[Stillinger-Weber (force field)] Cd₂SeTe (space group P3m1): volume of the unit cell = 122.9 Å³, number of formula units Z = 1
[DFT-r2SCAN] Sr₂GeO₄ (space group Fddd): volume of the unit cell = 897.8 Å³, number of atoms in the cell = 56
[MACE-MPA-0 (machine-learned potential)] Ba₄Hg₂As₃P (space group Cm): volume of the unit cell (20 atoms) = 660.4 Å³
[CHGNet 0.3.0 (machine-learned potential)] BaSrHf₂O₆ (space group Fm3̄m): volume of the unit cell = 581.9 Å³, number of formula units Z = 4